- orthorhombic PbSn4SiO4(PO4)2 (Iba2, orthorhombic): r2SCAN+rVV10 unit cell volume 1281 Å³, number of atoms in the cell 80
- CuSiO3 (Pmma): r2SCAN+U unit cell volume (Z = 2) 115.7 Å³, volume per atom 11.57 Å³